First-principles data

At the r²SCAN+U level, MgNiP2O7 (P-1, triclinic) shows a hole mass (at 19° from a) of 12 m_e, a hole mass (at 15° from [01−1]) of 20 m_e and a hole mass (at 7° from [1−1−1]) of 47 m_e.

According to r²SCAN+rVV10, YCuSnTe3 (Cmcm, orthorhombic) has a hole mass (along a) of 0.36 m_e, a hole mass (along b) of 0.71 m_e and a hole mass (along c) of 1.3 m_e.

According to r²SCAN, K2NaBrF2 (P4/mmm, tetragonal) has a hole mass (in the ab plane) of 1.6 m_e.

At the r²SCAN+rVV10 level, alpha-PtI4 shows a hole mass (along c) of 1.6 m_e, a hole mass (along a) of 2.5 m_e and a hole mass (along b) of 3.4 m_e.

At the r²SCAN+rVV10 level, CsRbTeSe (P3m1, trigonal) shows a hole mass (in the ab plane) of 12 m_e and a hole mass (along c) of 0.81 m_e.

At the r²SCAN level, Ca5Al2Ge2N8 (Pbcn, orthorhombic) shows a hole mass (along b) of 0.52 m_e and a hole mass (along a) of 1.4 m_e.

According to r²SCAN, Ag2Mo2O7 (C2/m, monoclinic) has a hole mass (at 21° from the normal to the ab plane) of 1.1 m_e, a hole mass (along b) of 5.3 m_e and a hole mass (at 11° from [10−1]) of 11 m_e.

According to r²SCAN+rVV10, Bi3Se2S2Cl (C2/m, monoclinic) has a hole mass (at 17° from the normal to the ab plane) of 0.14 m_e, a hole mass (along b) of 0.62 m_e and a hole mass (at 17° from a) of 1.7 m_e.